First-principles data

Task: estimate the r2SCAN result for Pt5Cu3 (space group Cmmm).
Answer: ε_2^inter(3 eV) 11 and ε_2^inter(5 eV) 4.7